Calculated properties

Calculations on Cu3MnV4O14 [P1] with r2SCAN+U yield a hull distance of 5 meV per atom and a ρ_calc of 3.77 g/cm^3.
Calculations on Cs2Sn2ICl5 [Amm2] with r2SCAN+rVV10 yield a hull distance of 31 meV per atom, a cohesive energy of 3.23 eV atom⁻¹, a ρ_calc of 3.70 g/cm^3 and a ΔH_f (incl. SOC) of -1.576 eV atom⁻¹.
Calculations on EuGe3I8 [P3m1] with r2SCAN+rVV10 yield a hull distance of 18 meV per atom, a cohesive energy of 2.86 eV atom⁻¹, a ρ_calc of 5.15 g/cm^3 and a ΔH_f (incl. SOC) of -0.663 eV atom⁻¹.
With r2SCAN+rVV10, we obtain for BaSrCdSb2 [Cmc21] a hull distance of 0.0 meV per atom, a cohesive energy of 3.30 eV atom⁻¹, a ρ_calc of 5.51 g/cm^3 and a ΔH_f (incl. SOC) of -1.080 eV atom⁻¹.
Calculations on Zn2VO3(PO4) [Cm] with r²SCAN yield a hull distance of 6 meV per atom, a cohesive energy of 5.02 eV atom⁻¹ and a ρ_calc of 4.33 g/cm^3.
Calculations on CsHgF4 [C2/c] with r²SCAN yield a hull distance of 0.0 meV per atom, a cohesive energy of 2.70 eV atom⁻¹, a ρ_calc of 5.71 g/cm^3 and a ΔH_f (incl. SOC) of -1.936 eV atom⁻¹.
Calculations on Mg3Ga2Br8 [C2/m] with r2SCAN+rVV10 yield a hull distance of 84 meV per atom, a cohesive energy of 3.09 eV atom⁻¹ and a ρ_calc of 3.71 g/cm^3.
With r²SCAN, we obtain for K2CaAs2O7 [P21/c] a hull distance of 0.0 meV per atom, a cohesive energy of 4.52 eV atom⁻¹ and a ρ_calc of 3.34 g/cm^3.